Calculations on tetragonal TaNb2Mn3 [P4/mmm] with MACE-MPA-0 (machine-learned potential) yield a unit cell volume of 86.50 Å³, a number of atoms in the cell of 6 and a volume per atom of 14.42 Å³.